First-principles data

Within r2SCAN+rVV10 and r2SCAN, ZnIn2Se3S [P1] (remark: signs depend on the cell's orientation) is found to have a piezoelectric matrix element e31 (stress-charge form) of 0.03 C/m², a piezoelectric matrix element e32 (stress-charge form) of -0.05 C/m², a piezoelectric matrix element e33 (stress-charge form) of -0.02 C/m², a piezoelectric matrix element e34 (stress-charge form) of 0.01 C/m², a piezoelectric matrix element e35 (stress-charge form) of 0.01 C/m² and a piezoelectric matrix element e36 (stress-charge form) of 0.27 C/m².
orthorhombic LiZn(CO3)(OH) [Pmn21, orthorhombic] was studied in r2SCAN (remark: signs depend on the cell's orientation), where its piezoelectric matrix element e15 (stress-charge form) equals -0.05 C/m², its piezoelectric matrix element e24 (stress-charge form) equals -0.25 C/m², its piezoelectric matrix element e31 (stress-charge form) equals 0.09 C/m², its piezoelectric matrix element e32 (stress-charge form) equals -0.75 C/m² and its piezoelectric matrix element e33 (stress-charge form) equals -0.17 C/m².
trigonal Ba3Fe3TaSi2O14 [P321, trigonal] was studied in r2SCAN+U and HSE06 (remark: signs depend on the cell's orientation), where its piezoelectric matrix element e11 (stress-charge form) equals -0.44 C/m² and its piezoelectric matrix element e14 (stress-charge form) equals 0.01 C/m².
tetragonal Nb2RuPtSn2 [I-42d, tetragonal] was studied in r2SCAN (remark: signs depend on the cell's orientation), where its piezoelectric matrix element e14 (stress-charge form) equals 1.03 C/m² and its piezoelectric matrix element e36 (stress-charge form) equals 1.16 C/m².
HfVSi2O7 [C2] was studied in r2SCAN+U and HSE06 (remark: signs depend on the cell's orientation), where its piezoelectric matrix element e14 (stress-charge form) equals -0.25 C/m², its piezoelectric matrix element e16 (stress-charge form) equals -0.04 C/m², its piezoelectric matrix element e21 (stress-charge form) equals 0.27 C/m², its piezoelectric matrix element e22 (stress-charge form) equals 0.11 C/m², its piezoelectric matrix element e23 (stress-charge form) equals 0.19 C/m² and its piezoelectric matrix element e25 (stress-charge form) equals -0.15 C/m².
Within r2SCAN+rVV10 and r2SCAN, orthorhombic Cs2Ag2ZrTe4 [C222, orthorhombic] (remark: signs depend on the cell's orientation) is found to have a piezoelectric matrix element e14 (stress-charge form) of 0.02 C/m², a piezoelectric matrix element e25 (stress-charge form) of 0.07 C/m² and a piezoelectric matrix element e36 (stress-charge form) of 0.02 C/m².
Sr4CoMn2O9 [P1] was studied in r2SCAN+U and HSE06 (remark: signs depend on the cell's orientation), where its piezoelectric matrix element e31 (stress-charge form) equals 0.02 C/m², its piezoelectric matrix element e32 (stress-charge form) equals 0.05 C/m², its piezoelectric matrix element e33 (stress-charge form) equals -0.03 C/m², its piezoelectric matrix element e34 (stress-charge form) equals -0.12 C/m², its piezoelectric matrix element e35 (stress-charge form) equals -0.02 C/m² and its piezoelectric matrix element e36 (stress-charge form) equals 0.00 C/m².
zinc-blende aluminum arsenide [F-43m, cubic] was studied in r2SCAN (remark: signs depend on the cell's orientation), where its piezoelectric matrix element e14 (stress-charge form) equals -0.07 C/m².
triclinic MgSc2VO6 [P1, triclinic] was studied in r2SCAN+U and HSE06 (remark: signs depend on the cell's orientation), where its piezoelectric matrix element e11 (stress-charge form) equals -0.28 C/m², its piezoelectric matrix element e12 (stress-charge form) equals -0.72 C/m², its piezoelectric matrix element e13 (stress-charge form) equals -0.36 C/m², its piezoelectric matrix element e14 (stress-charge form) equals 0.10 C/m², its piezoelectric matrix element e15 (stress-charge form) equals 0.60 C/m² and its piezoelectric matrix element e16 (stress-charge form) equals 0.23 C/m².
Within r2SCAN, hexagonal Ho3CuSnS7 [P63, hexagonal] (remark: signs depend on the cell's orientation) is found to have a piezoelectric matrix element e14 (stress-charge form) of 0.09 C/m², a piezoelectric matrix element e15 (stress-charge form) of 0.18 C/m², a piezoelectric matrix element e31 (stress-charge form) of 0.05 C/m² and a piezoelectric matrix element e33 (stress-charge form) of -0.78 C/m².
Within r2SCAN, CuPt-type In0.5Ga0.5P (remark: signs depend on the cell's orientation) is found to have a piezoelectric matrix element e15 (stress-charge form) of 0.03 C/m², a piezoelectric matrix element e22 (stress-charge form) of 0.09 C/m², a piezoelectric matrix element e31 (stress-charge form) of 0.03 C/m² and a piezoelectric matrix element e33 (stress-charge form) of -0.09 C/m².
trigonal ordered MoSe0.5S1.5 [P3m1, trigonal] was studied in r2SCAN+rVV10 and r2SCAN (remark: signs depend on the cell's orientation), where its piezoelectric matrix element e15 (stress-charge form) equals -0.03 C/m², its piezoelectric matrix element e22 (stress-charge form) equals 0.00 C/m², its piezoelectric matrix element e31 (stress-charge form) equals -0.01 C/m² and its piezoelectric matrix element e33 (stress-charge form) equals -0.13 C/m².